Calculated properties

r2SCAN meta-GGA run on Ti2Ir2Sn [P4/mbm], 193Ir Mössbauer spectrum finished: Ir Mössbauer shift δ (w.r.t. Ir metal) = 1.33 mm/s